Simulation summary

| Formula | Symmetry | Theory | Shear modulus μ [GPa] | Young's modulus E [GPa] | Poisson ratio | Mass per unit volume [g cm⁻³] | Hydrostatic bulk modulus [GPa] | Ranganathan–Ostoja-Starzewski anisotropy index |
|---|---|---|---|---|---|---|---|---|
| Fe3Pd12Ga | #123 | r²SCAN | 65.4 | 176 | 0.34 | 10.9 | 184 | 0.81 |